Computed values

UAg2O4 (Cmmm)
functional: r²SCAN50
theoretical band gap: 5.82 eV

AuCaO2 (C2/m), using the SrAuO2 cell parameters
functional: DFT-r2SCAN
theoretical band gap: 1.83 eV

InTe, free-standing 2D crystal, using the InSe cell parameters
functional: DFT-r2SCAN
theoretical band gap: 1.52 eV

1T-VS2
functional: PBEsol+DMFT
theoretical band gap: 0.00 eV

C32H20B2F20P2 (P-1)
functional: r²SCAN+rVV10
theoretical band gap: 4.11 eV

GaAuPdBa (R3m)
functional: DFT-HSE06
theoretical band gap: 0.00 eV

AgW5 (Cmmm), -2% (001) biaxial strain
functional: DFT-HSE06
theoretical band gap: 0.00 eV

double perovskite Ba2YSbO6 (Fm-3m), +2.25% shear strain between [110] and [001]
functional: r²SCAN0
theoretical band gap: 6.97 eV